According to r2SCAN, Sr2Au4ZnSn3 [P-4m2] has a Drude plasma energy ħΩ_p of 4.83 eV, a Fermi-surface rms average of v_F of 7.29 ×10⁵ m/s, a ρ_0λ product of 16.5 ×10⁻¹⁶ Ω m², a minimum plasma frequency of 4.38 eV, a highest plasma frequency ω_p in any direction of 5.04 eV and a resistivity × MFP along the best axis of 14.3 ×10⁻¹⁶ Ω m².
According to r2SCAN, Rh2SnGe [Pmmn] has a Drude plasma energy ħΩ_p of 5.43 eV, a Fermi-surface rms average of v_F of 8.24 ×10⁵ m/s, a ρ_0λ product of 14.1 ×10⁻¹⁶ Ω m², a minimum plasma frequency of 4.29 eV, a highest plasma frequency ω_p in any direction of 6.15 eV and a resistivity × MFP along the best axis of 11.2 ×10⁻¹⁶ Ω m².
According to r2SCAN, Co2NiIrAl4 [R-3m] has a Drude plasma energy ħΩ_p of 4.13 eV, a Fermi-surface rms average of v_F of 6.24 ×10⁵ m/s, a ρ_0λ product of 18.8 ×10⁻¹⁶ Ω m², a minimum plasma frequency of 3.70 eV, a highest plasma frequency ω_p in any direction of 4.33 eV and a resistivity × MFP along the best axis of 17.1 ×10⁻¹⁶ Ω m².
According to r2SCAN, CrNi9Sn2 [P4/mmm] has a Drude plasma energy ħΩ_p of 2.25 eV, a Fermi-surface rms average of v_F of 1.91 ×10⁵ m/s, a ρ_0λ product of 22.0 ×10⁻¹⁶ Ω m², a minimum plasma frequency of 2.02 eV, a highest plasma frequency ω_p in any direction of 2.35 eV and a resistivity × MFP along the best axis of 20.0 ×10⁻¹⁶ Ω m².
According to r2SCAN, Ra2AmIrO6 [Fm-3m] has a Drude plasma energy ħΩ_p of 1.21 eV, a Fermi-surface rms average of v_F of 2.08 ×10⁵ m/s, a ρ_0λ product of 74.2 ×10⁻¹⁶ Ω m² and a current spin polarization of 100 %.
At the r2SCAN level, Mg4Pd2PtAu [R-3m] shows a Drude plasma energy ħΩ_p of 7.35 eV, a Fermi-surface rms average of v_F of 10.1 ×10⁵ m/s, a ρ_0λ product of 9.48 ×10⁻¹⁶ Ω m², a minimum plasma frequency of 7.25 eV, a highest plasma frequency ω_p in any direction of 7.40 eV and a resistivity × MFP along the best axis of 9.37 ×10⁻¹⁶ Ω m².
According to r2SCAN, CuPt4S8 [R-3m] has a Drude plasma energy ħΩ_p of 2.62 eV, a Fermi-surface rms average of v_F of 5.21 ×10⁵ m/s, a ρ_0λ product of 41.4 ×10⁻¹⁶ Ω m², a minimum plasma frequency of 1.89 eV, a highest plasma frequency ω_p in any direction of 2.92 eV and a resistivity × MFP along the best axis of 33.6 ×10⁻¹⁶ Ω m².
According to r2SCAN, SrYMgIn [P4mm] has a Drude plasma energy ħΩ_p of 3.31 eV, a Fermi-surface rms average of v_F of 5.08 ×10⁵ m/s, a ρ_0λ product of 23.7 ×10⁻¹⁶ Ω m², a minimum plasma frequency of 1.96 eV, a highest plasma frequency ω_p in any direction of 3.81 eV and a resistivity × MFP along the best axis of 18.1 ×10⁻¹⁶ Ω m².
According to r2SCAN, Ca2LaGa3 [Cmmm] has a Drude plasma energy ħΩ_p of 3.79 eV, a Fermi-surface rms average of v_F of 5.69 ×10⁵ m/s, a ρ_0λ product of 20.6 ×10⁻¹⁶ Ω m², a minimum plasma frequency of 3.62 eV, a highest plasma frequency ω_p in any direction of 3.93 eV and a resistivity × MFP along the best axis of 19.2 ×10⁻¹⁶ Ω m².
According to r2SCAN, Pt8Zn2Ge [C2/m] has a Drude plasma energy ħΩ_p of 3.64 eV, a Fermi-surface rms average of v_F of 3.66 ×10⁵ m/s, a ρ_0λ product of 15.3 ×10⁻¹⁶ Ω m², a minimum plasma frequency of 3.42 eV, a highest plasma frequency ω_p in any direction of 3.83 eV and a resistivity × MFP along the best axis of 13.1 ×10⁻¹⁶ Ω m².
According to r2SCAN, Y6Ni2Ru [Immm] has a Drude plasma energy ħΩ_p of 1.72 eV, a Fermi-surface rms average of v_F of 1.73 ×10⁵ m/s, a ρ_0λ product of 31.7 ×10⁻¹⁶ Ω m², a minimum plasma frequency of 1.40 eV, a highest plasma frequency ω_p in any direction of 1.98 eV and a resistivity × MFP along the best axis of 24.8 ×10⁻¹⁶ Ω m².
At the r2SCAN level, Y6Se5S [C2/m] shows a Drude plasma energy ħΩ_p of 2.48 eV, a Fermi-surface rms average of v_F of 4.36 ×10⁵ m/s, a ρ_0λ product of 37.7 ×10⁻¹⁶ Ω m², a minimum plasma frequency of 2.17 eV, a highest plasma frequency ω_p in any direction of 2.86 eV and a resistivity × MFP along the best axis of 29.6 ×10⁻¹⁶ Ω m².